Zr3SiO (Cmcm), (010) surface by DFT-r2SCAN → electron work function 3.53 eV
CaN<sub>2</sub> (calcium pernitride) (I4/mmm), (101) surface plane, top layer half a layer of N, then half a layer of N and Ca by DFT-r2SCAN → electron work function 3.40 eV
Ca<sub>3</sub>Bi<sub>2</sub>O (Pbam), (110) surface plane by r2SCAN+rVV10 → electron work function 3.81 eV
PrRhIn<sub>4</sub> (Pmma), (011) surface plane by r2SCAN+rVV10 → electron work function 3.42 eV